Computed values

Task: estimate the PBEsol+DMFT at 600 K with no U on the anions result for Mn2 O3 in R3̄, rhombohedral (double counting: following, bands: pbesol, kelvin: 600, wavelength: 633).
Answer: calculated paramagnetic bandgap Eg in the dynamical mean-field theory optics calculation 1.7 eV, 633 nm optical reflectivity within DMFT 23 %, DMFT absorption coefficient at 633 nm 3.9 per μm, photon energy at which an insulator's DMFT absorption coefficient reaches 5 μm⁻¹ 2.0 eV and DMFT solar absorptance of a 200 nm film 38 %
In the lab, Mn2 O3 (ζ, perovskite, P-1) shows a band gap of 0.45 eV (direct).

Task: estimate the r2SCAN+DMFT at 600 K with no U on the anions result for Ti2O3 in C2/c (double counting: following, bands: r2scan, kelvin: 600, wavelength: 633) (remark: as a metal, which may be false).
Answer: calculated paramagnetic bandgap Eg in the dynamical mean-field theory optics calculation 0.0 eV and DMFT optical conductivity integrated up to 0.5 eV, normalized to the band-structure value 100 %
Experimentally, Ti2O3 (α, R-3c) has a band gap of 0.1 eV (approximate value).